Calculated properties

amorphous Ta77Ga14Si9 oxide by r2SCAN with HSE06's shift (remark: a learned potential made the glass) → theoretical Eg (Tauc) 4.744 eV, real part of the refractive index at 633 nm 1.989